Computed values

RbLiHfF₆ (Pnma, no. 62); r2SCAN, of the electrons alone, at long wavelengths; refraction index: 1.425; birefringence δ: 0.001
SnF2 (Fdd2); r2SCAN, of the electrons alone, at long wavelengths; refraction index: 1.754; birefringence δ: 0.181
CsLuO2 (R32); r2SCAN, of the electrons alone, at long wavelengths; refraction index: 1.778; birefringence δ: 0.010
La₂NSeF (P3m1, no. 156); r2SCAN, of the electrons alone, at long wavelengths; refraction index: 2.406; birefringence δ: 0.111